Calculated properties

According to HSE06, the (001) surface of FeCu8 (I4/mmm) (3.5 Å film) (remark: not the ground state) has a spin polarization P close to the Fermi level of 12.01 % and a maximum local spin moment of 3.526 μ_B. At the r2SCAN level, a Sb_Sn center in SnFe2ScO6 (R3, No. 146) (sublattice concentration 1/4) shows a spin polarization P close to the Fermi level of -7.32 % and a maximum local spin moment of 3.890 μ_B.